First-principles data

Compound & Space group & Method & K_0 [GPa] \\
\hline
monoclinic RbNdW₂O₈ & C2/c & r²SCAN & 96 \\
orthorhombic K₄SiGeP₄ & I222 & SevenNet-0 (machine-learned potential) & 24 \\
K3V3O8 & P-3m1 & r2SCAN+U & 60 \\
orthorhombic Sc₂Co₅NiB₄ & Cmmm & GGA-PBEsol & 240 \\
monoclinic Ca₂NiZn & P2₁/m & r²SCAN & 39 \\
tetragonal Cu₂ZnMnTe₄ & I4̄2m & r2SCAN+rVV10 & 53 \\
cubic Ti₂WZn & Fm3̄m & GGA-PBEsol & 166 \\
Ca15NiIr4O24 & P2 & r2SCAN+U & 121 \\
SrMoO3 & P21/m & r2SCAN+U & 177 \\
tetragonal La₄Cu₄O₄SeS₃ & P4mm & r²SCAN & 88 \\
monoclinic KSnH & P2₁/m & BEEF-vdW & 14 \\
trigonal Al₃AsSb₂ & P3m1 & GGA-PBEsol & 58 \\
tetragonal Mg₄VO₅ & I4/mmm & r2SCAN+U & 171 \\
CaRhPdAl5 & Imm2 & r²SCAN & 88 \\
hexagonal DyMn₆GaGe₅ & P6̄m2 & r²SCAN & 85 \\
CuGa5S8 & P-42m & r²SCAN & 53 \\